Computed values

compound	symmetry	case	method	result
Sc2O	P63mc	-	MS-PBEl	D(E) averaged from about 0.2 eV below to about 0.2 eV above EF 0.927 states/eV per atom
SrAlSn₃	I4mm	-	r2SCAN	average Bader volume of Sr 22.2 Å^3; average Bader volume of Al 15.8 Å^3; average Bader volume of Sn 35.2 Å^3
antifluorite lithium selenide	-	-	r2SCAN	conduction-band effective mass 0.38 m_0
Cu₄In₂Al₂S₆TeSe	P1	P = 1.5 GPa	PBEsol	calculated VBM–CBM gap 0.6 eV